Calculated properties

- Rh5Pt2 in #139, neutral V_Rh (site 3 of 3), 35-atom supercell, Rh-rich conditions: PET-OMat-S (machine-learned potential) formation energy 1.83 eV
- MgZnHfO4 in #8: SevenNet-l3i5+D3(BJ) (machine-learned potential) transverse speed of sound in a polycrystal 2.842 km/s, elastic Debye temperature 404.7 K
- CeGaO3 in #221: DFT-HSE06 largest spin moment on one atom 0.980 μB
- Mo4HfSiN2 in P-6m2: DFT-PBEsol elastic constant C33 363.0 GPa, elastic constant C44 27.53 GPa, Poisson's ratio (Hill average) 0.429, longitudinal speed of sound in a polycrystal 5.215 km/s, transverse speed of sound in a polycrystal 1.841 km/s, elastic Debye temperature 261.8 K
- Rb3CeV2O8 in #164: r²SCAN+U calculated band gap 1.01 eV
- Pd8Si2Te in #12: DFT-r2SCAN (remark: metallic, and in good metals electrons carry most of the heat) bulk over shear modulus 3.35, longitudinal sound speed 4.56 km/s, transverse sound speed 2.11 km/s, mean sound speed 2.37 km/s, Debye temperature 284 K, minimum lattice thermal conductivity 0.79 W/(m K)
- Cu2GaAlSe2S2 in #5, V_Cu, site at 0 0 0, multiplicity 2, Wyckoff letter a: DFT-HSE06 transition level above valence band (0/-1) 0.10 eV, transition level below conduction band (0/-1) 2.07 eV
- Sc2Se2S in C2/m: DFT-r2SCAN calculated band gap 1.01 eV
- Ag2CdGeTe2Se2 in #5: r²SCAN with spin–orbit coupling (remark: The undoped crystal's own electrons and holes change the coefficient by 10 μV/K or more up to 10¹⁹ per cm³ at 600 K and up to 10²⁰ at 900 K, and the second set's often at heavier doping and lower temperature too. Those values, of which some even have their sign reversed, hang on the gap, and on giving electrons and holes the same relaxation time. r2SCAN usually makes a gap too narrow. HSE06 gives these bands a gap of 0.67 eV) undoped Seebeck coefficient (third, 300 K) -339 μV/K, undoped Seebeck coefficient (third, 600 K) -180 μV/K, undoped Seebeck coefficient (third, 900 K) -140 μV/K
- chalcopyrite CuBSe2 in I-42d, (110) surface, 5.6 Å film: HISS calculated band gap 2.29 eV
- BaSrBiAt in #160: r²SCAN+rVV10 field gradient Vzz (Ba) 3.14 ×10²¹ V/m², field gradient's asymmetry (Ba) 0.00, quadrupole coupling size (Ba) 17.9 MHz, highest NQR line (Ba) 8.96 MHz, field gradient Vzz (Sr) 3.37 ×10²¹ V/m², field gradient's asymmetry (Sr) 0.00
- LaAu2Al2 in #139: DFT-r2SCAN unscreened plasma energy of free electrons 5.27 eV, least unscreened plasma energy over polarisations 4.32 eV, lowest plasmon 13.15 eV, plasmonic quality −ε1/ε2 at 633 nm 0.21, sunlight absorbed by an opaque piece 38 %, daylight through a 10 nm film 26 %
- Hg2P2O7·2H2O in #2, H_i, assuming phase equilibrium with the bulk decomposition products: r²SCAN with HSE06 band edges formation energy with Fermi level at valence band top (charge 0) 2.16 eV, formation energy with Fermi level at valence band top (charge -1) 4.94 eV
- In2S3 in I41/amd, S vacancy, site 16h at 0 0.01 0.75, in the growth that favours it most: r²SCAN with HSE06 band edges formation energy with Fermi level at valence band top (charge +2) -2.00 eV, formation energy with Fermi level at valence band top (charge 0) 1.02 eV
- brown phase BaNd2CuO5: r²SCAN+U site moments without 4f moments (Cu) 0.63 μB
- Cu2O2F in C2/c: DFT-r2SCAN plasma frequency 0.93 eV, rms Fermi velocity 1.75 ×10⁵ m/s, resistivity times mean free path 104 ×10⁻¹⁶ Ω m², lowest plasma frequency 0.43 eV, highest plasma frequency 1.32 eV, resistivity times mean free path along best axis 55.4 ×10⁻¹⁶ Ω m²